| Compound | Space group | System | Method | Remark | Result |
|---|---|---|---|---|---|
| Mo2MgCaN6 | P1 | biaxially strained by -1% in the (010) plane | vdW-DF | doubtful: the gap is so narrow that the bands may be inverted | hole effective mass mh* harmonically averaged over directions 1.051 m_e |
| GaZnNO | Pca21 | - | r2SCAN | - | hole effective mass mh* harmonically averaged over directions 0.475 m_e |
| LaMgNO | Pmc21 | - | r²SCAN+D3(BJ)-ATM | doubtful | hole effective mass mh* harmonically averaged over directions 1.067 m_e |
| Zn3Cd2MgTe6 | Pmm2 | - | r2SCAN | - | hole effective mass mh* harmonically averaged over directions 0.281 m_e |
| HfSnK2Te3Se | Pm | - | r2SCAN | - | hole effective mass mh* harmonically averaged over directions 0.284 m_e; maximum zone-centre phonon frequency ω_max of the modelled cell 158.3 cm⁻¹; alloy formation enthalpy from the P2/m parent compounds K2SnHfSe4 and K2SnHfTe4 9.981 meV/atom |
| ScLiC | F-43m | - | SCAN | - | hole effective mass mh* harmonically averaged over directions 0.999 m_e |
| LuAs2O4Cl | P4/mmm | - | r2SCAN | - | hole effective mass mh* harmonically averaged over directions 1.086 m_e |
| LiAgPb2Br6 | R3 | - | PBEsol | doubtful | hole effective mass mh* harmonically averaged over directions 2.175 m_e |
| ZnBe2MgSeS3 | Cm | - | PBEsol | - | hole effective mass mh* harmonically averaged over directions 0.468 m_e; G_Hill 35.60 GPa; Young's modulus (Voigt–Reuss–Hill average) 92.38 GPa; maximum zone-centre phonon frequency ω_max of the modelled cell 546.8 cm⁻¹; alloy formation enthalpy from the P-42m parent compounds MgBe2ZnSe4 and MgBe2ZnS4 7.737 meV/atom; Voigt-Reuss-Hill Poisson ratio ν_VRH 0.297 |
| InK2H5 | P4/mmm | - | LDA (VWN) | - | hole effective mass mh* harmonically averaged over directions 0.625 m_e |
| InHgTeI | P3m1 | - | r²SCAN+D3(BJ) | - | hole effective mass mh* harmonically averaged over directions 0.346 m_e |
| PbLaS2Cl | P21/m | - | r2SCAN | doubtful | hole effective mass mh* harmonically averaged over directions 1.874 m_e |
| Rb2LiAuH6 | I4/mmm | +1% uniaxial strain along [100], other dimensions held | r2SCAN | doubtful | hole effective mass mh* harmonically averaged over directions 0.886 m_e |
| CS2 | Pbcn | 1.5 GPa | optB88-vdW | - | hole effective mass mh* harmonically averaged over directions 0.849 m_e |
| Mo2O2ICl7 | P1 | - | r²SCAN+rVV10 | doubtful | hole effective mass mh* harmonically averaged over directions 3.051 m_e |
| β-quartz SiO2 | - | - | PBEsol | doubtful | hole effective mass mh* harmonically averaged over directions 2.807 m_e |
| ScCsS2 | R-3m | - | PBEsol | - | hole effective mass mh* harmonically averaged over directions 0.481 m_e |
| BeMn2O8 | P-3m1 | - | r²SCAN+D3(BJ) | doubtful | hole effective mass mh* harmonically averaged over directions 1.973 m_e |
| WLi4Cs2O6 | P-3m1 | - | r2SCAN | - | hole effective mass mh* harmonically averaged over directions 2.070 m_e |